| formula | symmetry | theory | remark | result |
|---|---|---|---|---|
| AuNaGe3 | I4mm, #107 | r2SCAN | - | total spin moment 0.00 μB per formula unit |
| Pu2CuKTe4 | Cmcm, #63 | r2SCAN+rVV10 | - | total magnetic moment 0.00 μB/formula unit |
| Ca3Cr2O7 | Cmc21 | r2SCAN+U | - | magnetic moment 0.00 μB per formula unit |
| Nb3VO8 | Cmmm | vdW-DF-C09 | other calculations of this phase find no net moment | magnetic moment per formula unit 3.13 μB |
| SnPt6Co | P4/mmm, #123 | r2SCAN | another spin order may be lower | total magnetic moment per formula unit 3.76 μB |
| In2Te3O9 | P6_3/m, #176 | HSE06 | - | total spin moment per formula unit 0.00 μB |
| Al2CaSe4 | R-3m, #166 | HSEsol | - | total magnetic moment 0.00 μB/formula unit |
| Sc16RhAl47 | I4/mmm | r2SCAN | - | net moment per formula unit 0.00 μB |